Calculated properties

r2SCAN meta-GGA run on Ti8AlC4 [I4/m] (remark: metallic, and in good metals electrons carry most of the heat) finished: electronic thermal conductivity by Wiedemann Franz at 300 K = 14 W/(m K), bulk over shear modulus = 2.12, longitudinal sound speed = 7.59 km/s, transverse sound speed = 4.09 km/s, mean sound speed = 4.56 km/s, Debye temperature = 571 K, minimum lattice thermal conductivity = 1.6 W/(m K)
DFT (PBEsol) run on KTlCl2 [R3m] finished: theoretical widest gap near the Fermi level = 3.744 eV, theoretical gap between filled and empty levels = 3.744 eV
r2SCAN meta-GGA run on SrRhO2 [Cmcm] finished: magnetic moment = 0.1 μB/atom
r2SCAN+rVV10 run on ZnSn(BO3)2 [R-3] finished: depth of the self-trapped electron's level = 1.64 eV, electron self-trapping energy = 0.18 eV
r2SCAN+rVV10 run on Tl3PaSe4 [Cmmm] finished: energy above hull = 0.0 meV/atom, cohesive energy = 4.03 eV/atom, density = 7.81 g/cm³, formation energy with spin-orbit coupling = -0.892 eV/atom
r2SCAN meta-GGA run on Cu2GeTeSe2 [Imm2] finished: density = 5.79 g/cm³, energy above competing phases = 11 meV/atom, cohesive energy = 3.40 eV/atom
r2SCAN meta-GGA run on alpha-Na2MgPb finished: rms displacement at 298 K (Na, c) = 0.157 Å, rms displacement at 298 K (Na, perpendicular to c) = 0.172 Å, rms displacement at 298 K (Mg, c) = 0.186 Å, rms displacement at 298 K (Mg, perpendicular to c) = 0.118 Å, rms displacement at 298 K (Pb, c) = 0.135 Å, rms displacement at 298 K (Pb, perpendicular to c) = 0.105 Å
r2SCAN+U run on MnInVF6 [C2] finished: bulk modulus = 34 GPa
r2SCAN meta-GGA run on Ti3VC4 [I4/mmm] finished: unscreened plasma energy of free electrons = 4.42 eV, lowest plasmon = 12.34 eV, sunlight absorbed by an opaque piece = 50 %, daylight through a 10 nm film = 20 %, width of hyperbolic range = 0.00 eV, mean interband ε2 from 800 to 2500 nm = 14
r2SCAN meta-GGA run on SrPd6Ga12 [R-3m] finished: field gradient Vzz (Sr) = -3.00 ×10²¹ V/m², field gradient's asymmetry (Sr) = 0.00, quadrupole coupling size (Sr) = 22.1 MHz, highest NQR line (Sr) = 3.68 MHz, field gradient Vzz (Pd) = 0.95 ×10²¹ V/m², field gradient's asymmetry (Pd) = 0.62
HSE06 hybrid DFT run on C2H12MoN6O4 [P21/m] finished: theoretical least direct gap = 5.77 eV, theoretical band gap with spin-orbit coupling = 5.70 eV
r2SCAN meta-GGA run on Ir2NiGe [Fmmm] finished: states at Fermi level with spin-orbit coupling = 0.51 per eV per atom
PBEsol+U run on BaLa2CrO5 [Immm] (remark: has imaginary modes; without LO-TO splitting) finished: highest zone-center phonon = 710 cm-1
HSE06 with spin–orbit coupling run on monoclinic KYW2O8, n-type conduction finished: Seebeck coefficient at 600 K (doping 1e+18 per cm³) = -774 μV/K, Seebeck coefficient at 600 K (doping 1e+19 per cm³) = -575 μV/K, Seebeck coefficient at 600 K (doping 1e+20 per cm³) = -377 μV/K, Seebeck coefficient at 600 K (doping 1e+21 per cm³) = -179 μV/K
r2SCAN meta-GGA run on Rh2Zn2Si [P4/mbm] finished: electrons per atom (filled shells, Rh 4d) = 8.6, band centre from the Fermi level (filled shells, Rh 4d) = -3.26 eV, electrons per atom (filled shells, Zn 3d) = 10, band centre from the Fermi level (filled shells, Zn 3d) = -7.49 eV, electrons per atom (filled shells, Si 3p) = 2.8, band centre from the Fermi level (filled shells, Si 3p) = -4.65 eV
HSE06 hybrid DFT run on MgLaAg2Cu2 [P-3m1] finished: lowest optical phonon at the zone centre (negative if imaginary) = 61.91 cm⁻¹